Calculated properties

- cubic hafnium oxide (#225), XPS O 1s signal: DFT-HSE06 core-electron binding energy (CEBE) measured from the VB top 526.94 eV
- cubic barium titanate (#221), XPS O 1s signal, reference: IrO2, in space group 136: DFT-r2SCAN core-electron binding energy (CEBE) measured from the VB top 527.48 eV, XPS chemical shift -2.52 eV, initial-state CLS -3.50 eV, final-state relaxation component of ΔBE 0.99 eV
- anatase titanium dioxide, XPS O 1s signal: DFT-HSE06 core-electron binding energy (CEBE) measured from the VB top 526.25 eV
- V2O3 (C2/c), V 2p3/2 core level: DFT-HSE06 core-electron binding energy (CEBE) measured from the VB top 511.16 eV
- rock-salt cadmium sulfide, XPS Cd 3d signal, reference: cadmium, in space group 194: DFT-r2SCAN core-electron binding energy (CEBE) measured from the VB top 404.17 eV, XPS chemical shift -1.03 eV, initial-state CLS -2.06 eV, final-state relaxation component of ΔBE 1.02 eV
- ordered Mg<sub>0.5</sub>Cd<sub>0.5</sub>Te (#122), XPS Te 3d signal, reference: NiTe2, in space group 164: DFT-r2SCAN core-electron binding energy (CEBE) measured from the VB top 571.73 eV, XPS chemical shift -0.89 eV, initial-state CLS -2.06 eV, final-state relaxation component of ΔBE 1.17 eV
- BaCu2SnS4 (P3121), Ba 3d5/2 core level: DFT-HSE06 core-electron binding energy (CEBE) measured from the VB top 775.41 eV
- HfSnO4 (I-4m2), O 1s core level, reference: IrO2, in space group 136: DFT-r2SCAN core-electron binding energy (CEBE) measured from the VB top 527.92 eV, XPS chemical shift -2.08 eV, initial-state CLS -3.83 eV, final-state relaxation component of ΔBE 1.75 eV
- chalcopyrite copper gallium diselenide (#122), XPS Se 3d5/2 signal: DFT-HSE06 core-electron binding energy (CEBE) measured from the VB top 53.45 eV
- PbSnTe2 (P4/mmm), Pb 4f7/2 core level: DFT-HSE06 core-electron binding energy (CEBE) measured from the VB top 136.46 eV
- wolframite-type gallium tantalate (#13), XPS Ta 4f7/2 signal: DFT-HSE06 core-electron binding energy (CEBE) measured from the VB top 22.63 eV
- chalcopyrite zinc germanium arsenide, XPS Ge 3d5/2 signal: DFT-HSE06 core-electron binding energy (CEBE) measured from the VB top 29.38 eV
- mullite-type Bi<sub>2</sub>Ga<sub>4</sub>O<sub>9</sub>, XPS Ga 2p signal, reference: gallium, in space group 64: DFT-r2SCAN core-electron binding energy (CEBE) measured from the VB top 1115.08 eV, XPS chemical shift -1.32 eV, initial-state CLS -3.41 eV, final-state relaxation component of ΔBE 2.09 eV
- Ag2CO3 (P21/m), O 1s core level: DFT-HSE06 core-electron binding energy (CEBE) measured from the VB top 529.44 eV
- La<sub>3</sub>YO<sub>6</sub> (#206), XPS Y 3d5/2 signal: DFT-HSE06 core-electron binding energy (CEBE) measured from the VB top 153.41 eV
- strontium pyroniobate (Sr<sub>2</sub>Nb<sub>2</sub>O<sub>7</sub>) (#63), XPS Nb 3d5/2 signal: DFT-HSE06 core-electron binding energy (CEBE) measured from the VB top 203.19 eV